Simulation summary

With r²SCAN, we obtain for LiYPtGe2 (lithium yttrium platinum germanide) (I-4m2, No. 119) a ρλ along the worst axis of 19.1 ×10⁻¹⁶ Ω m².

Calculations on As3GeZr2 (P-4m2, No. 115) with r²SCAN yield a ρλ along the worst axis of 81.3 ×10⁻¹⁶ Ω m².

With r²SCAN, we obtain for Fe2MnSn (I4mm) a ρλ along the worst axis of 39.1 ×10⁻¹⁶ Ω m².

With r²SCAN, we obtain for Na2Sc2Bi2O (sodium scandium bismuth oxide) (I4/mmm, No. 139) a ρλ along the worst axis of 449 ×10⁻¹⁶ Ω m².

With r²SCAN, we obtain for the Sr-Ca-Rh compound SrCaRh (Cmce, No. 64) a ρλ along the worst axis of 49.3 ×10⁻¹⁶ Ω m² and a transport spin polarization P_t of -13 %.

Calculations on Ni8BAs2 (C2/m) with r²SCAN yield a ρλ along the worst axis of 20.0 ×10⁻¹⁶ Ω m².

With r²SCAN, we obtain for the Zr-Zn-Ga compound Zr6ZnGa5 (Immm, No. 71) a ρλ along the worst axis of 17.4 ×10⁻¹⁶ Ω m².

Calculations on the Zr-Cr-Pt compound Zr2CrPt9 (P4/mmm, No. 123) with r²SCAN yield a ρλ along the worst axis of 22.7 ×10⁻¹⁶ Ω m² and a transport spin polarization P_t of -1 %.